Simulation summary

Q: What does mBJ give for ScGeIO$_{6}$ (P312) (remark: doubtful: the cell's symmetry or starting geometry may have kept it from a lower structure)?
A: The E$_{onset}$ (α = 10 μm⁻¹) is 2.979 eV, the reflectance at 589 nm is 14.07 %, the index of refraction at 589 nm is 2.200, the imaginary refractive index (589 nm) is 0.003, the index of refraction at 193 nm is 1.965 and the imaginary refractive index (193 nm) is 0.650.